ordered YHf0.75Zr0.25As in #12 by HSE06 hybrid DFT -> volume of the conventional unit cell (24 atoms) 526.7 Å³
AgCd2GaS4 in #31 by SevenNet-l3i5 (machine-learned potential) -> volume of the conventional unit cell (Z = 2) 387.4 Å³
YNp3Sb4 in Pm-3m by PET-OMat-S (machine-learned potential) -> volume of the conventional unit cell 243.8 Å³, number of atoms in the cell 8, volume per atom 30.47 Å³
ZnCo3Fe7GeO16 in #8 by r²SCAN+U -> volume of the conventional unit cell (56 atoms) 595.3 Å³, volume per atom 10.63 Å³
LaIrNbO6 in P-31c by DFT (PBEsol) -> volume of the conventional unit cell (Z = 2) 246.1 Å³, volume per atom 13.67 Å³
Nb2NiPt9 in #123 by r2SCAN meta-GGA -> volume of the conventional unit cell (Z = 1) 183.1 Å³
Zn4InP5 in #2 by r²SCAN+rVV10 -> volume of the conventional unit cell (Z = 4) 785.6 Å³
PbHg3Se3Te in Pmm2 by DFT (PBEsol) -> volume of the conventional unit cell 261.7 Å³, number of atoms in the cell 8, volume per atom 32.71 Å³
Cs3MnF6 in #139 by r²SCAN+U -> volume of the conventional unit cell 424.8 Å³, number of formula units Z 2
K6ZnCdH10 in #121 by DFT (PBEsol) -> volume of the conventional unit cell 630.5 Å³, number of formula units Z 2
K2Mn2O3 in P21/c by DFT (PBE) -> volume of the conventional unit cell 232.3 Å³, number of formula units Z 2
tetragonal CrB by SevenNet-l3i5 (machine-learned potential) -> volume of the conventional unit cell (Z = 8) 133.9 Å³